First-principles data

crystal & symmetry & system & experiment & theory & remark & result \\
\hline
tetragonal Nb2Ni & I4/mcm, no. 140 & - & - & DFT-PBEsol & - & formation enthalpy -0.18 eV/atom \\
tetragonal KAuSe2 & P4/mbm, no. 127 & - & - & DFT-r2SCAN & - & density ρ 5.88 g/cm³; E_hull (compound itself excluded from the hull) -47 meV/atom; cohesive energy per atom 3.03 eV/atom \\
hexagonal Cr2AlC(10-10) on top of cubic GaN(110) & - & - & - & r2SCAN+rVV10 & - & shortest interatomic distance across the interface 1.87 Å; interface dipole Δ 0.09 eV \\
tetragonal PtS & P42/m, no. 84 & P replacing S & - & r2SCAN with HSE06 band edges & - & acceptor ionization energy (0/-) 0.06 eV; acceptor level (0/-) below E_c 1.20 eV \\
rhombohedral NaSbSe2 & R-3m, no. 166 & - & NaSbSe2 (Fm-3m): band gap 1.3 eV (298 K, approximate) & DFT-HSE06 & - & calculated bandgap energy 1.15 eV \\
orthorhombic Li2Si2O5 & Pbcn, no. 60 & - & Li2Si2O5 (phase not stated): formation enthalpy -586.8 kcal/mol (single crystal, 298 K) & DFT-r2SCAN & - & formation enthalpy -2.83 eV/atom \\
orthorhombic Sr2IrB10 & Pbam, no. 55 & - & - & DFT-r2SCAN & - & Im ε_inter at ħω = 0.5 eV 21; Im ε_inter at ħω = 0.75 eV 10; Im ε_inter at ħω = 1 eV 7.0; Im ε_inter at ħω = 1.25 eV 6.0; Im ε_inter at ħω = 1.5 eV 4.5; Im ε_inter at ħω = 2 eV 9.6 \\
orthorhombic BaCuP2 & Cmcm, no. 63 & - & - & DFT-r2SCAN & - & nearest-neighbour bond length d(Cu–P) 2.36 Å; first-neighbor distance r(P–P) 2.40 Å; nearest-neighbour bond length d(Ba–P) 3.19 Å \\
orthorhombic Ta2WCN2 & Amm2, no. 38 & - & - & PET-MAD-S 1.6 (machine-learned potential) & - & atomic volume 10.7 Å³ per atom \\
orthorhombic Li2CaCdSb2 & Pmc21, no. 26 & - & - & DFT-r2SCAN & - & energy above the ground-state hull 23 meV/atom; cohesive energy per atom 2.67 eV/atom; density ρ 4.60 g/cm³; heat of formation with spin-orbit effects included -0.773 eV/atom \\
orthorhombic Y3Mg3Zn8 & Immm, no. 71 & - & - & DFT-r2SCAN & - & 4d-projected electron count per Y site in the occupied bands 2.8; band center ε_4d − E_F of occupied Y states -1.80 eV; 3d-projected electron count per Zn site in the occupied bands 10; band center ε_3d − E_F of occupied Zn states -7.37 eV \\
tetragonal Ca6VO8 & I4/mmm, no. 139 & - & - & PBEsol+U & has imaginary modes & high-frequency dielectric constant ε_∞ 3.99; index of refraction 2.00; double refraction 0.011; reflectance in the transparent region below the gap 0.111; α_e 24.3 Å³ per formula unit; highest LO frequency of the IR-active modes 599 cm^-1 \\
GaCr(BO3)2 & R-3 & (01-12) surface, ending in half a plane of B2O2 over 2 O, from the bulk band edges & - & DFT-HSE06 & - & VBM depth below vacuum 9.17 eV \\
rhombohedral BaMn(SeO4)2 & R-3, no. 148 & - & - & r2SCAN+SOC & - & MCA constant -0.087 MJ/m³; MCA energy -0.092 meV per magnetic atom; spin magnetization 0.34 T \\
Na3Tm2InSe6 & C2/m & Mn on In's site & - & r2SCAN+rVV10 with HSE06 band edges & - & free-to-bound emission linewidth at 300 K (electron capture in charge state 0) 0.40 eV \\
orthorhombic LaLuNiCu & Amm2, no. 38 & - & - & PET-OMat-S (machine-learned potential) & - & atomic volume 21.6 Å³ per atom \\
hexagonal Mn5Ni & P63/mmc, no. 194 & - & - & MACE-MPA-0 (machine-learned potential) & - & formation enthalpy 0.03 eV/atom \\
rhombohedral MnTeF2 & R-3m, no. 166 & - & - & r2SCAN+U+rVV10 & - & Im ε_inter at ħω = 3 eV 1.9; Im ε_inter at ħω = 5 eV 0.31 \\
tetragonal SrSmAlO4 & I4mm, no. 107 & - & - & DFT-r2SCAN & - & modulus of rigidity 104 GPa; elastic modulus 259 GPa \\
orthorhombic La2Y3Ag3 & Immm, no. 71 & - & - & DFT-r2SCAN & - & CIE 1976 lightness 82; a* 2; b* (CIELAB color) 9; C*_ab 9 \\
monoclinic SiTe & Cm, no. 8 & - & - & r2SCAN+SOC & The undoped crystal's own electrons and holes change the coefficient by 10 μV/K or more up to 10¹⁸ per cm³ at 600 K and up to 10¹⁹ at 900 K, and the second set's often at heavier doping and lower temperature too. Those values, of which some even have their sign reversed, hang on the gap, and on giving electrons and holes the same relaxation time. r2SCAN usually makes a gap too narrow. HSE06 gives these bands a gap of 0.92 eV & intrinsic σ/τ at 300 K 2.4e-05 ×10¹⁸ per Ω m s; intrinsic σ/τ at 600 K 0.029 ×10¹⁸ per Ω m s; intrinsic σ/τ at 900 K 0.40 ×10¹⁸ per Ω m s \\
monoclinic Pd5S2 & C2/c, no. 15 & - & - & r2SCAN+rVV10 & - & formation enthalpy -0.25 eV/atom \\
monoclinic Ag3P11 (20-1) surface & Cm, no. 8 & P-terminated, with Ag beneath and, on the other side, terminated by 2 P, with P and Ag beneath & - & DFT-r2SCAN & - & mean surface energy γ 0.51 J/m²; empty surface state depth below E_C 0.50 eV; average tensile surface stress (τ_11 + τ_22)/2 -0.4 N/m \\
wurtzite CdSe & - & - & - & a photodiode's simulation (drift-diffusion, with HSE06's gap and carriers and r2SCAN+rVV10's spectrum) & - & bandwidth-efficiency product 0.00 GHz; quantum efficiency under 850 nm illumination 0.00 % \\